- PbFe3Te2 (No. 194): rVV10 density 7.771 g/cc, mean nearest-neighbour (NN) spacing 2.561 Å, a-axis length 4.382 Å, unit-cell edge length c 16.19 Å, avg. NN distance at the Pb site (3 neighbors) 2.530 Å